Calculated properties

Calculations on löllingite (FeAs2) with PET-OMat-S+D3(BJ) (machine-learned potential) yield a unit cell volume of 88.61 Å³ and a number of formula units Z of 2.

Calculations on orthorhombic Fe2 Li3 Nb3 Os1 Sn3 in Imm2 with MACE-MPA-0 (machine-learned potential) yield a conventional cell volume (Z = 2) of 355.6 Å³.

With DFT-PBE, we obtain for cubic CuRh2O4 a volume of the unit cell (Z = 8) of 635.0 Å³ and a volume per atom of 11.34 Å³.

Calculations on tetragonal F4 K1 Mn1 Rb1 in I4mm with r2SCAN+U yield a unit cell volume (Z = 2) of 239.7 Å³ and a volume per atom of 17.12 Å³.

With PET-OMat-S (machine-learned potential), we obtain for B2 TiAu in Pm-3m a unit cell volume of 34.95 Å³ and a number of formula units Z of 1.

With DFT (r2SCAN), we obtain for monoclinic Au2 Ba5 Rh1 in C2/c a cell volume (Z = 4) of 1259 Å³.

With DFT (r2SCAN), we obtain for cubic As1 Li1 Ru1 Zr1 in F-43m a volume of the unit cell of 238.7 Å³ and a number of formula units Z of 4.

Calculations on Au2CuP in P4/mmm with DFT-PBEsol yield a unit cell volume (Z = 1) of 60.40 Å³.